Computed values

garnet-type Ca3In2Si3O12 by hybrid DFT (HSE06) -> calculated band gap 5.7 eV
InAsSe3 (C2/m) by r2SCAN+rVV10 -> energy of formation -0.4 eV per atom
Mg2SnSiP4 (I-4), C on P's site by r2SCAN with HSE06 band edges -> zero phonon line (electron capture at charge 0) 1.85 eV, relaxation energy (electron capture at charge 0) 0.14 eV, mean phonon energy (electron capture at charge 0) 40 meV, lower bound on the Huang Rhys factor (electron capture at charge 0) 3.4, classical barrier to nonradiative capture (electron capture at charge 0) 5.39 eV, emission peak if radiative (electron capture at charge 0) 1.71 eV
LiCuZn6 (Pmm2) by DFT (r2SCAN) -> states at the Fermi level per eV per atom of its element (Cu 3d) 0.063, states at the Fermi level per eV per atom of its element (Zn 3d) 0.005
Sr6ZrO8 (Fm-3m), Al-for-Zr substitution, at the defect's most favorable μ limit by r2SCAN with HSE06 band edges (remark: further charges may be stable) -> formation energy with Fermi level in mid gap 1.49 eV
Cs2HfO3 (Cmce) by r2SCAN+rVV10 -> volume 24 Å³ per atom
baddeleyite-type HfO2, Sr-for-Hf substitution next to an Y-for-Hf substitution by hybrid DFT (HSE06) -> metastable transition level above valence band (-2/-3) 1.17 eV, metastable transition level below conduction band (-2/-3) 4.52 eV
SnClBr (Pnma), neutral H at an interstitial site, 24 atoms per supercell, pure elements as reference by DFT (LDA) (remark: doubtful: it includes the strain energy of another functional's geometry) -> defect formation energy 1.6 eV
CaLaInSn (Pmmm) by DFT (r2SCAN) (remark: metallic, and in good metals electrons carry most of the heat) -> bulk over shear modulus 1.61, longitudinal sound speed 3.85 km/s, transverse sound speed 2.24 km/s, mean sound speed 2.49 km/s, Debye temperature 240 K, minimum lattice thermal conductivity 0.49 W/(m K)
Ag2ZnCdInGa (Pm), superlattice period 1 + 1 by hybrid DFT (HSE06) -> energy of formation 0.0 eV per atom
Zr2O(PO4)2 (Cmce) by r2SCAN+rVV10 -> density 3.75 g/cm³, energy above competing phases -29 meV/atom, cohesive energy 6.56 eV/atom